MoW2O9 [No. 65] | PBE | unit cell volume 368.9 Å³ | number of formula units Z 2
HgLi2OBr2 [No. 36] | r2SCAN+rVV10 | cell volume V (Z = 4) 501.1 Å³ | volume per atom 20.88 Å³
GaZr2 [No. 140] | r2SCAN | volume of the unit cell 244.2 Å³ | number of atoms in the cell 12 | volume per atom 20.35 Å³
Ta2Ti2Pd3O12 [No. 12] | r2SCAN+U | unit cell volume 430.5 Å³ | number of formula units Z 2
PdV4Si5 [No. 123] | HSE06 | unit cell volume (Z = 1) 130.0 Å³
SnAu [No. 65] | r2SCAN | unit cell volume 87.57 Å³ | number of formula units Z 2 | volume per atom 21.89 Å³
In2Zn4As3I5 [No. 35] | r2SCAN+rVV10 | unit cell volume 871.4 Å³ | number of atoms in the cell 28 | volume per atom 31.12 Å³
Sn2GeSiO8 [Imm2] | PBE | unit-cell volume 258.6 Å³ | number of formula units Z 2